* Ni4LaSb2 (P42/mnm, no. 136): r2SCAN meta-GGA real part of the dielectric function at 633 nm -0.41, imaginary part of the dielectric constant at a wavelength of 633 nm 16
* full-Heusler Co2ZrGa (Fm-3m): r2SCAN meta-GGA real part of the dielectric function at 633 nm 11, imaginary part of the dielectric constant at a wavelength of 633 nm 17
* Ca2LaIn3 (Cmmm): r2SCAN meta-GGA real part of the dielectric function at 633 nm -6.8, imaginary part of the dielectric constant at a wavelength of 633 nm 21
* LaMg6Zn4 (P-6m2): r2SCAN meta-GGA real part of the dielectric function at 633 nm -14, imaginary part of the dielectric constant at a wavelength of 633 nm 23
* AlGa3Ag4Ba2 (P-4m2, no. 115): r2SCAN meta-GGA real part of the dielectric function at 633 nm -13, imaginary part of the dielectric constant at a wavelength of 633 nm 15
* NaNbB4 (P6/mmm): r2SCAN meta-GGA real part of the dielectric function at 633 nm 5.0, imaginary part of the dielectric constant at a wavelength of 633 nm 15
* Ag3Sb (Pmmn, no. 59): r2SCAN meta-GGA real part of the dielectric function at 633 nm 2.0, imaginary part of the dielectric constant at a wavelength of 633 nm 28
* Zn11RhSr (C2/m, no. 12): r2SCAN meta-GGA real part of the dielectric function at 633 nm -11, imaginary part of the dielectric constant at a wavelength of 633 nm 19
* dhcp cobalt metal: r2SCAN meta-GGA real part of the dielectric function at 633 nm -10, imaginary part of the dielectric constant at a wavelength of 633 nm 31
* AuAgLa (Pmma, no. 51): r2SCAN meta-GGA real part of the dielectric function at 633 nm -7.4, imaginary part of the dielectric constant at a wavelength of 633 nm 8.2
* AlZn2Sc6 (Immm, no. 71): r2SCAN meta-GGA real part of the dielectric function at 633 nm -4.8, imaginary part of the dielectric constant at a wavelength of 633 nm 15
* Al2Ir3Mg (Cmmm, no. 65): r2SCAN meta-GGA real part of the dielectric function at 633 nm 2.2, imaginary part of the dielectric constant at a wavelength of 633 nm 14
* Al2InY6 (Immm, no. 71): r2SCAN meta-GGA real part of the dielectric function at 633 nm -4.2, imaginary part of the dielectric constant at a wavelength of 633 nm 15
* YZrNbN3 (P21/m): r2SCAN meta-GGA real part of the dielectric function at 633 nm 4.8, imaginary part of the dielectric constant at a wavelength of 633 nm 8.3
* La2Pd4InSn (P-3m1): r2SCAN meta-GGA real part of the dielectric function at 633 nm -3.5, imaginary part of the dielectric constant at a wavelength of 633 nm 6.3
* Ni2ZnAl2 (P-3m1): r2SCAN meta-GGA real part of the dielectric function at 633 nm -3.9, imaginary part of the dielectric constant at a wavelength of 633 nm 11